When CdCl2-type CdBr2 (R-3m) is calculated with TASK, the TASK-calculated energy separation between the lowest direct gap and the fundamental gap is 0.15 eV.
We ran TASK on MoSI (F-43m) and found that its TASK-calculated energy separation between the lowest direct gap and the fundamental gap is 0.14 eV.
We ran TASK on double perovskite Ba2YUO6 and found that its TASK-calculated energy separation between the lowest direct gap and the fundamental gap is 0.00 eV.
When Li2P2S6 (Pnnm) is calculated with TASK, the TASK-calculated energy separation between the lowest direct gap and the fundamental gap is 0.15 eV.